{"compound": "IrRh2Al3", "space_group": "Cmmm, orthorhombic", "method": "PBEsol", "remark": "without LO-TO splitting", "highest phonon wavenumber at q = 0 (without LO–TO splitting) [cm^-1]": 358}
{"compound": "Si2SeS", "space_group": "P21/m", "method": "r2SCAN+rVV10", "ρ_calc [g/cm3]": 3.41, "decomposition energy (negative if stable) [meV/atom]": 259, "atomisation energy per atom [eV/atom]": 4.07, "electronic DOS g(EF) [per eV per atom]": 0.04}
{"compound": "Na2In2SeS3", "space_group": "C2, monoclinic", "method": "r2SCAN+rVV10", "density of states effective mass for electrons [m_e]": 0.28, "NC (300 K) [cm^-3]": 3.7e+18, "energy separation between the two lowest conduction bands [eV]": 1.56, "effective mass (holes) [m_e]": 0.87, "m*_DOS,h [m_e]": 0.90, "300 K effective density of valence-band states NV [cm^-3]": 2.1e+19}
{"compound": "Ba5Sr3Ni2", "space_group": "Ibam, orthorhombic", "method": "r2SCAN", "distance to the convex hull [meV/atom]": 73, "atomisation energy per atom [eV/atom]": 2.44, "ρ_calc [g/cm3]": 3.58}
{"compound": "Bi3Ga5O12", "space_group": "Pm, monoclinic", "method": "HSE06", "calculated band gap [eV]": 3.21}
{"compound": "potassium iodide", "space_group": "Fm-3m, cubic", "method": "r2SCAN+rVV10", "formation energy from the elements [eV/atom]": -1.69, "experiment": "formation enthalpy = -1.6979 eV/atom (298 K)"}
{"compound": "Y3MgN", "space_group": "Cmmm, orthorhombic", "method": "r2SCAN", "formation energy from the elements [eV/atom]": -0.80}
{"compound": "Ti2PdZn2", "space_group": "Cmmm", "method": "r2SCAN", "remark": "metallic, and in good metals electrons carry most of the heat", "bulk/shear modulus ratio": 2.57, "longitudinal sound velocity vL [km/s]": 5.18, "vt [km/s]": 2.62, "average acoustic velocity [km/s]": 2.94, "T_Debye [K]": 353, "lower limit of lattice thermal conductivity [W/m·K]": 0.95}
{"compound": "CaCuN", "space_group": "P4_2/mmc, tetragonal", "method": "r2SCAN+SOC", "remark": "The undoped crystal's own electrons and holes change the coefficient by 10 μV/K or more up to 10¹⁹ per cm³ at 600 K and up to 10²⁰ at 900 K, and the second set's often at heavier doping and lower temperature too. Those values, of which some even have their sign reversed, hang on the gap, and on giving electrons and holes the same relaxation time. r2SCAN usually makes a gap too narrow. HSE06 gives these bands a gap of 1.36 eV", "σa/τ (undoped, 300 K) [×10¹⁸ per Ω m s]": 0.00074, "σa/τ (undoped, 600 K) [×10¹⁸ per Ω m s]": 0.29, "σa/τ (undoped, 900 K) [×10¹⁸ per Ω m s]": 2.7, "intrinsic σ/τ along c at 300 K [×10¹⁸ per Ω m s]": 0.00029, "intrinsic σ/τ along c at 600 K [×10¹⁸ per Ω m s]": 0.038, "intrinsic σ/τ along c at 900 K [×10¹⁸ per Ω m s]": 0.27}
{"compound": "Li6O(AsO4)Br", "space_group": "F-43m, cubic", "method": "r2SCAN", "K0 [GPa]": 61}
{"compound": "Zr2NbMn9", "space_group": "R-3m", "method": "r2SCAN", "stiffness matrix element C11 [GPa]": 175, "stiffness matrix element C12 [GPa]": 28.8, "stiffness matrix element C13 [GPa]": 39.8, "stiffness matrix element C33 [GPa]": 185, "stiffness matrix element C44 [GPa]": 62.9, "stiffness matrix element C14 [GPa]": 2.7}
{"compound": "MgCu4P2", "space_group": "R-3m", "method": "r2SCAN", "spin polarization of the current (negative for minority spin) [%]": 0.00, "min. plasma freq. over all directions [eV]": 2.99, "highest Drude plasma frequency along any direction [eV]": 3.18, "product of bulk resistivity and electron mean free path [10⁻¹⁶ Ω m²]": 31.4, "resistivity times electron mean free path along the axis where the product is smallest [10⁻¹⁶ Ω m²]": 29.6, "resistivity times electron mean free path along the axis where the product is largest [10⁻¹⁶ Ω m²]": 35.5}
{"compound": "zinc metaborate", "space_group": "C2/c, monoclinic", "system": "temp. 600 K", "method": "r2SCAN", "cutoff frequency for 50% of the phonon heat transport in 100 nm grains [cm^-1]": 263, "cutoff frequency for 90% of the phonon heat transport in 100 nm grains [cm^-1]": 705}
{"compound": "AgInSnSe4", "space_group": "I-4, tetragonal", "system": "bands: hse06, direction: fastest, kelvin: 300, field: 100, length: 50", "method": "ensemble Monte Carlo (on r2SCAN's valleys corrected by HSE06)", "peak drift velocity vp of electrons [10⁷ cm/s]": 1.38, "applied field needed to bring electrons to 90% of their highest drift velocity [kV/cm]": 15, "field E_peak of maximum electron drift velocity [kV/cm]": 20, "relative decrease in electron velocity between the peak-velocity field and twice that field [%]": 32, "electron drift velocity at 100 kV/cm [10⁷ cm/s]": 0.54, "average energy per electron in an electric field of 100 kV/cm [eV]": 0.704}
{"compound": "NaLuPd6O8", "space_group": "Pm-3, cubic", "system": "Mo in dilute solid solution", "method": "r2SCAN", "remark": "it replaces Lu", "heat of solution ΔH_sol at the solubility limit [eV]": 3.76, "solute relaxation volume [Å³ per solute atom]": -0.5, "solute magnetic moment [μB]": 1.3}
{"compound": "Ba2VSe4", "space_group": "P2_1/m, monoclinic", "system": "(1 0 -1) surface plane, outermost layer Ba, subsurface Se", "method": "r2SCAN+rVV10", "surface energy σ [J/m²]": 0.39}